Computed values

chalcopyrite AgGaSe2 in I-42d by rSCAN -> cell volume V (Z = 4) 397.5 Å³